First-principles data

Crystal & Symmetry & Theory & Magnetisation [T] & Spin polarisation at Fermi level [%] \\
\hline
Y3Ni8Ag & R3m & r2SCAN & 0.065 & -37 \\